Calculations on Pb4Te3Se [Pm-3m] with HSE06 (remark: doubtful: it includes the strain energy of another functional's geometry) yield an energy of mixing from PbSe and PbTe in the Fm-3m structure of 23.81 meV/atom.